Simulation summary

According to r2SCAN+rVV10, Li2HfAs2 (lithium hafnium arsenide) [#164] has a heat of formation of -0.98 eV per atom.
According to r2SCAN+rVV10, GaZrCl (gallium zirconium chloride) [#129] has a heat of formation of -1.06 eV per atom.
According to vdW-DF3-opt2, Sn4TeSe3 [#6] has a heat of formation of -0.41 eV per atom.
According to LDA, In3P2Sb [#119] has a heat of formation of -0.13 eV per atom.